| Compound | Symmetry | Theory | Remark | Result |
|---|---|---|---|---|
| full-Heusler AlFeCo2 | - | DFT (r2SCAN) | - | magnetic moment per formula unit 5.02 μB |
| lithium palladium oxide (Li2PdO2) | I4/mmm | DFT (r2SCAN) | - | net magnetic moment 0.96 μB per formula unit |
| Zr-Fe-Ru-Co compound Zr4FeRu3Co16 | P-43m | DFT (PBEsol) | another spin order may be lower | magnetic moment 26.57 μB per formula unit |
| Cs3HfTe3I | P63 | r2SCAN+rVV10 | - | magnetic moment 0.00 μB/formula unit |
| La3Ti2N6 | I4/mmm | DFT (r2SCAN) | - | net magnetic moment 0.00 μB/formula unit |
| LuScO3 | R-3 | HSE06+D3 | - | total spin moment 0.00 μB/formula unit |
| rubidium cobalt tin oxide (RbCoSn3O8) | Cm | DFT (r2SCAN) | - | total spin moment 0.00 μB/formula unit |
| Zn8Te7Se | P-42m | r2SCAN+rVV10 | - | net moment per formula unit 0.00 μB |
| WTaNaKO6 | R3m | DFT (PBEsol) | - | magnetic moment per formula unit 0.00 μB |
| potassium mercury antimonide (KHg4Sb3) | R-3m | DFT (r2SCAN) | - | net magnetic moment 0.00 μB/formula unit |
| cesium silver chloride (CsAgCl4) | C2/c | rev-vdW-DF2 | - | total spin moment 0.00 μB/formula unit |
| europium iridium boride (EuIr2B2) | Fddd | DFT (r2SCAN) | - | magnetic moment per formula unit 6.87 μB |
| CdAlSbSe | R3m | HSE06+D3 | - | net moment 0.00 μB per formula unit |
| Ti-Hg compound TiHg | P4/mmm | DFT (PBEsol) | doubtful; other calculations of this phase find no net moment | net magnetic moment per formula unit 0.67 μB |
| CoPdPt2N | P4/mmm | hybrid DFT (HSE06) | another spin order may be lower | net moment 3.11 μB per formula unit |
| HBO2 | P212121 | DFT (PBE) | - | total magnetic moment per formula unit 0.00 μB |
| Magnéli phase V5O9 | - | hybrid DFT (HSE06) | the magnetic order is undecided | magnetic moment 7.0 μB per formula unit |
| SrV2O10As2 | P212121 | r2SCAN+U | - | total magnetic moment 0.00 μB/formula unit |
| příbramite (CuSbSe2) | Pnma | HSE06+D3 | - | net magnetic moment 0.00 μB per formula unit |
| calcium zinc phosphide (CaZn2P2) | P-3m1 | DFT (PBE) | - | total magnetic moment per formula unit 0.00 μB |
| ScNb3O6 | P6322 | DFT (r2SCAN) | - | total spin moment 0.00 μB/formula unit |
| FeAlO4 | P21/c | DFT (r2SCAN) | not the ground state | net magnetic moment 3.0 μB per formula unit |
| tin vanadium platinum selenide (SnVPt2Se8) | P2/m | hybrid DFT (HSE06) | another spin order may be lower | net moment 1.34 μB per formula unit |
| o-RuScSi | - | DFT (r2SCAN) | - | net moment 0.00 μB/formula unit |